Computed values

Within r2SCAN + spin-orbit coupling, BeCdSi2As4 in I-4 is found to have an electrical conductivity per relaxation time σ/τ of the undoped material at 900 K of 0.0024 ×10¹⁸ per Ω m s.